First-principles data

TlInF$_{6}$ [#11] | r²SCAN | volume of the unit cell: 191.7 Å³ | number of atoms in the cell: 16
CuTi$_{2}$Sb$_{2}$P [#8] | PBEsol | volume of the unit cell: 418.9 Å³ | number of formula units Z: 4 | volume per atom: 17.46 Å³
CuGaOS [P3m1] | SevenNet-l3i5 (machine-learned potential) | volume of the unit cell (4 atoms): 61.00 Å³ | volume per atom: 15.25 Å³
InGa$_{2}$PSb$_{2}$ [#8] | PBEsol | volume of the unit cell: 326.7 Å³ | number of formula units Z: 2
Rb$_{2}$PtI$_{6}$ [#225] | PET-OMAD-S (machine-learned potential) | volume of the unit cell (36 atoms): 1378 Å³
ZnInAlO4 [R3m] | PBEsol | volume of the unit cell (hexagonal axes, 21 atoms): 234.9 Å³
Hf$_{4}$ZnC$_{3}$ [#194] | MACE-MPA-0 (machine-learned potential) | volume of the unit cell (16 atoms): 232.2 Å³
Ca$_{2}$GeTe$_{2}$F$_{2}$ [#115] | r²SCAN | volume of the unit cell (Z = 1): 164.4 Å³
BeHgTe2 [I-42d, tetragonal] | HSEsol | volume of the unit cell: 433.8 Å³ | number of formula units Z: 4 | volume per atom: 27.11 Å³
Zr$_{5}$Al [#65] | MS-PBEl | volume of the unit cell: 262.0 Å³ | number of atoms in the cell: 12
ReCr$_{5}$ [#10] | r²SCAN (remark: doubtful) | volume of the unit cell (Z = 1): 77.23 Å³
Co3In [P4/nmm] | r²SCAN | volume of the unit cell (Z = 10): 591.2 Å³ | volume per atom: 14.78 Å³
CoO$_{2}$ [#60] | r2SCAN+rVV10 | volume of the unit cell (Z = 4): 99.60 Å³ | volume per atom: 8.300 Å³
half-Heusler MnCoSb | r²SCAN | volume of the unit cell (12 atoms): 199.7 Å³
Y$_{6}$ZrN$_{6}$F$_{2}$ [#166] | r2SCAN+rVV10 | volume of the unit cell (hexagonal axes, Z = 3): 626.4 Å³
Be$_{5}$Te$_{3}$Se$_{2}$ [#119] | r²SCAN | volume of the unit cell: 407.6 Å³ | number of formula units Z: 2